r2SCAN run on Al3RhO6 (space group Pc) finished: net magnetic moment = 0.00 μB/formula unit
SCAN run on CoNiCu2 (space group P4mm) (remark: another spin order may be lower) finished: net magnetic moment = 2.33 μB/formula unit
r2SCAN run on MnAu8Cu2 (space group C2/m, #12) (remark: another spin order may be lower) finished: net magnetisation per formula unit = 4.36 Bohr magnetons
r2SCAN run on NiCoTe4 (space group P2/m, #10) finished: total magnetic moment = 1.72 μB/formula unit
r2SCAN+rVV10 run on CuGaTe2 (space group C222) finished: total spin moment = 0.00 μB per formula unit
B3LYP run on TlCu16B15S32 (space group P-4) finished: total magnetic moment = 0.00 μB per formula unit
r2SCAN+rVV10 run on KHf3O2N2 (space group R-3m) finished: net moment = 0.00 μB/formula unit
r2SCAN run on Mg2GdAu (space group I4/mmm, #139) finished: net magnetic moment = 0.00 μB per formula unit
r2SCAN run on BaPdMnGa (space group Cm, #8) (remark: another spin order may be lower) finished: total spin moment = 3.99 μB/formula unit
r2SCAN run on Ta2Os5SiB2 (space group P4/mbm) finished: magnetic moment per formula unit = 0.00 μB
r2SCAN run on B6C (space group C2/m) finished: total spin moment = 0.00 μB per formula unit
HSE06 run on CaCdMn8As4 (space group P2/m, #10) (remark: another spin order may be lower) finished: total magnetic moment per formula unit = 33.56 μB
r2SCAN run on FeTi2O5 (space group Cmcm) finished: total magnetic moment = 0.00 μB per formula unit
r2SCAN run on Li5Hg2As3Se12 (space group Pc, #7) finished: magnetic moment = 0.00 μB per formula unit
r2SCAN run on Cu2InO4 (space group C2/m, #12) finished: total spin moment = 0.00 μB per formula unit
r2SCAN run on cubic perovskite RbCaF3 finished: net moment = 0.00 μB/formula unit